DFT results

Formula	Space group	Functional	Polarization contrast in reflectance at 633 nm [points]	Imaginary part of the interband dielectric function averaged over 800–2500 nm	Mean absorption cross section per unit volume of a small sphere in water at wavelengths from 700 to 1350 nm [μm² per μm³]	Mean absorption cross section per unit volume of a small sphere in water at wavelengths from 400 to 700 nm [μm² per μm³]
Li2Cu5S5	R-3m	DFT (r2SCAN)	16	6.6	23.3	8.9
Na₂W₂O₅N	P4/mmm, no. 123	DFT (r2SCAN)	4	0.3	39.6	3.4
SrNbO3	I4/mcm	DFT (r2SCAN)	1	0.3	50.2	12.2